DFT results

cubic AlPrO₃, mobile electrons | r2SCAN + spin-orbit coupling | maximum S²σ/τ at 300 K: 5.4 ×10¹⁰ W/(m K² s) | maximum S²σ/τ at 600 K: 15 ×10¹⁰ W/(m K² s) | maximum S²σ/τ at 900 K: 27 ×10¹⁰ W/(m K² s)
intermetallic Sc₂Mn₃Fe in Cmcm, No. 63 | r2SCAN meta-GGA (remark: metallic, and in good metals electrons carry most of the heat) | B/G: 1.28 | longitudinal acoustic velocity: 5.39 km/s | shear-wave speed c_s: 3.34 km/s | average sound velocity: 3.68 km/s | Debye temperature: 435 K | minimum phonon thermal conductivity: 1.1 W m⁻¹ K⁻¹
α-quartz SiO₂, migration of the N_O–Vac_O pair, +1 charge state | HSE06 hybrid DFT (remark: r2SCAN's barrier changed by -0.33 eV from the smaller supercell to the larger, so it may not be converged in the cell's size; In r2SCAN a form with the empty site further from the guest, or the host further rearranged, lies up to 1.1 eV below the lowest compact form; The r2SCAN search in 72 sites also met a path whose top is at only about 3.4 eV) | E_mig for 3D diffusion: 4.23 eV | max. E_TS over solute jumps: 4.23 eV
Ba₂CeSnO₆ (barium cerium tin oxide) in Fm3̄m, No. 225, tin-119 Mössbauer spectra | r2SCAN meta-GGA | Sn IS vs. CaSnO₃ or SnO₂: 0.16 mm/s | quadrupole splitting ΔE_Q of Sn: 0.00 mm/s
Pd10InHgSe2 in I4/mmm | HSE06 hybrid DFT | theoretical bandgap energy: 0.00 eV
Co₄InO₈ (cobalt indium oxide) in Cm, No. 8 | r2SCAN+U | magnetisation μ_0M: 0.085 T
intermetallic TaNi₂Cu in I4/mmm, No. 139 | r2SCAN meta-GGA | average Bader volume of Ta: 13.0 Å³ | average Bader volume of Ni: 12.3 Å³ | average Bader volume of Cu: 11.7 Å³
intermetallic Zr₃Cu₂ in P4/mmm, No. 123 | r2SCAN meta-GGA | density of states at the Fermi level: 0.64 per eV per atom